Calculated properties

r²SCAN gives hcp Zr (spin-orbit: if heavy) a phonon-limited resistivity at 300 K along the best direction of 37.97 μΩ cm, a ratio of the highest to the lowest resistivity by direction of 1.17, a phonon-limited resistivity at 77 K by Ziman's formula in r2SCAN, with any correction for spin-orbit coupling of 7.96 μΩ cm, a rise of the phonon-limited resistivity with temperature at 300 K in r2SCAN, with any correction for spin-orbit coupling of 0.350 % per K, a Drude lifetime of the electrons at 300 K in r2SCAN, with any correction for spin-orbit coupling of 7.0 fs and a plasma energy in r2SCAN, with any correction for spin-orbit coupling of 4.06 eV.
PBEsol gives HoPtSi [Pnma] a phonon-limited resistivity at 300 K along the best direction of 23.01 μΩ cm, a ratio of the highest to the lowest resistivity by direction of 2.15, a phonon-limited resistivity at 77 K by Ziman's formula of 6.21 μΩ cm, a rise of the phonon-limited resistivity with temperature at 300 K of 0.358 % per K, a Drude lifetime of the electrons at 300 K of 8.6 fs and a plasma energy in PBEsol of 4.07 eV.